DFT results

compound	space group	functional	remark	net magnetic moment [μB per formula unit]
orthorhombic ReO2	-	r2SCAN	-	0.00
K4Cu3FeF12	Amm2	PBE+U	another spin order may be lower	4.02
GaAl4As3P2	P21	HSE06	-	0.00
RbAc2AgPo4	Cmcm	r2SCAN+rVV10	-	0.00